{"formula": "Al6Am4PoO12", "sg": "I-43m, cubic", "xc": "r2SCAN", "electrons per atom (filled shells, Al 3p)": 0.7, "band centre from the Fermi level (filled shells, Al 3p) [eV]": -7.21, "electrons per atom (filled shells, Am 6d)": 0.9, "band centre from the Fermi level (filled shells, Am 6d) [eV]": -5.28, "electrons per atom (filled shells, Am 5f)": 6.9}
{"formula": "Rb2K2ZnBi2", "sg": "R-3m, rhombohedral", "xc": "r²SCAN+rVV10", "mean Bader basin volume (Rb) [Å³]": 35.3, "mean Bader basin volume (K) [Å³]": 27.9, "mean Bader basin volume (Zn) [Å³]": 32.1, "mean Bader basin volume (Bi) [Å³]": 74.2}
{"formula": "CaAgCuF6", "sg": "P-1", "xc": "r²SCAN+U", "electrons per atom (filled shells, Ag 4d)": 9.3, "band centre from the valence band top (filled shells, Ag 4d) [eV]": -2.14, "electrons per atom (filled shells, Cu 3d)": 9.1, "band centre from the valence band top (filled shells, Cu 3d) [eV]": -3.00, "electrons per atom (filled shells, F 2p)": 5.7, "band centre from the valence band top (filled shells, F 2p) [eV]": -2.94}
{"formula": "SbBO4", "sg": "I41/amd", "xc": "r2SCAN", "electron Frohlich coupling": 1.09, "electron polaron binding [meV]": 100, "electron polaron mass [m_e]": 0.37, "hole Frohlich coupling": 2.71, "hole polaron binding [meV]": 255, "hole polaron mass [m_e]": 3.3}
{"formula": "ZnHfN2", "sg": "I-42d", "xc": "r²SCAN shifted to the HSE06 gap", "refractive index at 589 nm (across c)": 2.52, "refractive index at 589 nm (along c)": 2.57}
{"formula": "NaBi5Ta4O18", "sg": "Cm, monoclinic", "xc": "G₀W₀@r²SCAN (with r²SCAN's spin-orbit coupling added)", "computed least direct gap by G0W0 with spin-orbit coupling [eV]": 4.47, "computed excess of the least direct gap over the band gap by G0W0 with spin-orbit coupling [eV]": 0.18}
{"formula": "monoclinic hafnium oxide", "sg": "P21/c, monoclinic", "case": "pair made of W at the Hf position and a native O interstitial (W_Hf–O_i)", "xc": "PBE0", "binding energy (positive if they attract) (W_Hf(+2) + O_i(-2) → W_Hf–O_i(0)) [eV]": 1.25, "binding energy (positive if they attract) (W_Hf(+1) + O_i(-2) → W_Hf–O_i(-1)) [eV]": 0.74}
{"formula": "Zr2Ni3P3", "sg": "Pnma, orthorhombic", "xc": "PBEsol", "phonon energy below which half of the resistivity at 77 K lies [meV]": 18}
{"formula": "Y2RuGa", "sg": "P4/mmm, tetragonal", "xc": "r2SCAN", "mean Bader charge (Y) [e]": 1.52, "mean Bader charge (Ru) [e]": -1.80, "mean Bader charge (Ga) [e]": -1.25}
{"formula": "Cs2TiGe3O9", "sg": "P63/m", "xc": "r2SCAN", "mean on site force constant (Cs) [N/m]": 42, "mean on site force constant (Ti) [N/m]": 319, "mean on site force constant (Ge) [N/m]": 577, "mean on site force constant (O) [N/m]": 255}
{"formula": "ordered Sn0.1Si0.9", "sg": "I-4, tetragonal", "case": "on the lattice of GeSi9", "xc": "PET-OMAD-S (machine-learned potential)", "lowest optical phonon at the zone centre (negative if imaginary) [cm⁻¹]": 108.5}
{"formula": "SrSn2GeBr8", "sg": "P2/m, monoclinic", "xc": "r²SCAN+SOC", "valence spin splitting [meV]": 0.00, "valence spin splitting coefficient α [eV Å]": 0.00, "conduction spin splitting [meV]": 0.00, "conduction spin splitting coefficient α [eV Å]": 0.00}